Calculated properties

CsErZnSe3 in Cmcm by RPBE → unit cell volume (24 atoms) 788.2 Å³
GaInAsBi in P3m1 by LDA → unit cell volume (Z = 1) 115.2 Å³, volume per atom 28.79 Å³
TaPd2Cu in I4/mmm by vdW-DF3-opt2 → unit cell volume 116.2 Å³, number of formula units Z 2
TaNb3P4 in R-3m by PBEsol → unit cell volume (hexagonal axes) 379.5 Å³, number of formula units Z 3
FeCo3 in P4/mmm by r2SCAN → unit cell volume 89.26 Å³, number of formula units Z 2, volume per atom 11.16 Å³
ordered PdSn0.5Ge0.5 in Pmn21 by PET-OMAD-S (machine-learned potential) → unit cell volume 138.5 Å³, number of atoms in the cell 8, volume per atom 17.31 Å³
KTlSn2F6 in C2/c by r2SCAN → unit cell volume (40 atoms) 808.8 Å³
Lu3Sc2N5 in R-3m by PBEsol → unit cell volume (hexagonal axes) 369.2 Å³, number of atoms in the cell 30
Ta2Ir3ZnSb3 in Imm2 by HSE06 → unit cell volume (18 atoms) 351.7 Å³, volume per atom 19.54 Å³
TaWNi3Cu in R3m by LDA → unit cell volume (hexagonal axes, 18 atoms) 216.8 Å³, volume per atom 12.04 Å³
MgAgSb in P-62m by r2SCAN → unit cell volume (Z = 3) 202.2 Å³
SnSiGe2 in P3m1 by PET-OMat-S (machine-learned potential) → unit cell volume 309.8 Å³, number of formula units Z 3
CaCoSn in P4/nmm by PBEsol → unit cell volume (6 atoms) 129.3 Å³, volume per atom 21.55 Å³
LuMoFe in Imma by PBEsol → unit cell volume (Z = 4) 196.6 Å³, volume per atom 16.39 Å³
ZrSn3O8 in I-42m by PBE → unit cell volume 282.6 Å³, number of atoms in the cell 24
Ba2Bi2S7 in Imma by PBEsol → unit cell volume 1228 Å³, number of formula units Z 4, volume per atom 27.90 Å³
PdBi2 in Fm-3m by r2SCAN → unit cell volume (12 atoms) 315.2 Å³
Sc3Zr in P4/mmm by r2SCAN → unit cell volume 97.58 Å³, number of formula units Z 1
FeCo3Sb12 in R-3 by r2SCAN → unit cell volume (hexagonal axes, 48 atoms) 1126 Å³
YC6 in Pm-3m by PET-OMat-S (machine-learned potential) → unit cell volume (Z = 1) 65.71 Å³
B1 ScN by PBE → unit cell volume 92.14 Å³, number of atoms in the cell 8, volume per atom 11.52 Å³
ScH in Fm-3m by r2SCAN → unit cell volume (Z = 4) 93.36 Å³
Au5Zn in C2/m by LDA → unit cell volume (48 atoms) 768.5 Å³
La2Ni6Be11 in R-3m by r2SCAN → unit cell volume (hexagonal axes, 57 atoms) 637.8 Å³